Calculated properties

PET-MAD-S 1.6 (machine-learned potential) gives SnGe₇C₄ in P3m1 an elastic stiffness c44 of 66.16 GPa, an isotropic Poisson ratio (VRH) of 0.235, a Vickers hardness H_V from an empirical formula of 11.04 GPa, a v_L (polycrystal) of 5.991 km/s, an isotropic aggregate V_S of 3.525 km/s and a Debye temperature derived from elastic moduli of 462.8 K. r²SCAN+rVV10 predicts that the (401) InSn₃Sb surface in C2/m has an electron work function of 4.57 eV. r2SCAN predicts that the (2-1-16) surface of LiRuF6 in R-3 has a surface energy per unit area of 0.21 J m⁻². r²SCAN+rVV10 gives K₂BeSnSe₄ in I-4 an in-plane (ab) electron effective mass of 0.48 mₑ and a m_e* along c of 0.47 mₑ. r²SCAN+rVV10 gives boron silicon calcium oxide glass (B₀.₅₂Si₀.₃₅Ca₀.₁₃O₁.₆₁) (remark: a learned potential made the glass; the cells have voids) a harmonic specific heat at 100 K of 0.306 kJ/(kg K), a harmonic specific heat at 150 K of 0.457 kJ/(kg K), a harmonic specific heat at 200 K of 0.587 kJ/(kg K), a harmonic specific heat at 250 K of 0.699 kJ/(kg K), a harmonic specific heat at 300 K of 0.795 kJ/(kg K) and a harmonic specific heat at 400 K of 0.947 kJ/(kg K). the study of doping limits (r²SCAN, against HSE06's band edges) predicts that CaLaAlO₄ in Cmcm has an E_pin(p-type) − E_VBM of 1.35 eV and an E_C − E_F at the n-type doping limit of 0.40 eV. r²SCAN+U+rVV10 gives copper metasilicate in Pmma a sliding barrier ΔE_slide of 13.11 meV/Å^2 and a sliding energy barrier (higher value if there are two interlayer gaps) of 13.11 meV/Å^2. r²SCAN+rVV10 gives KHfH₂Cl₈ in P-1 an atomization energy per atom with SOC of 3.31 eV per atom.